Calculated properties

compound	space group	observed	theory	remark	result
Cu<sub>2</sub>InAlS<sub>4</sub>	I-42m	-	r²SCAN+SOC	The undoped crystal's own electrons and holes change the coefficient by 10 μV/K or more up to 10¹⁸ per cm³ at 900 K, and the second set's often at heavier doping and lower temperature too. Those values hang on the gap, and on giving electrons and holes the same relaxation time. r2SCAN usually makes a gap too narrow. HSE06 gives these bands a gap of 1.75 eV	relaxation-time-normalized electrical conductivity of the undoped crystal at 600 K 0.0011 ×10¹⁸ per Ω m s; relaxation-time-normalized electrical conductivity of the undoped crystal at 900 K 0.038 ×10¹⁸ per Ω m s
Hf<sub>5</sub>C<sub>4</sub>N	Immm	-	r2SCAN	-	average volume per atom 12.3 Å^3/atom
Cr<sub>3</sub>Sn	Pm-3n	-	r2SCAN	doubtful	elastic stiffness constant C<sub>12</sub> 150.9 GPa
Na<sub>5</sub>P<sub>3</sub>O<sub>10</sub>·6H<sub>2</sub>O	P-1	density 2.1 g/cm³ (triclinic, single crystal)	r²SCAN+rVV10	-	E_above_hull 13 meV per atom; crystal binding energy relative to isolated atoms 4.26 eV atom⁻¹; mass density 2.16 g/cm^3